First-principles data

We ran DFT (r2SCAN) on PdCu4Au3 (Pmma) and found that its average net Bader charge per Pd atom is -0.22 e, its average net Bader charge per Cu atom is 0.33 e and its average net Bader charge per Au atom is -0.37 e.

When monoclinic CsTl2MoBr6 (P21/c, monoclinic) is calculated with r2SCAN+U+rVV10, the average net Bader charge per Cs atom is 0.85 e, the average net Bader charge per Tl atom is 0.68 e, the average net Bader charge per Mo atom is 1.56 e and the average net Bader charge per Br atom is -0.63 e.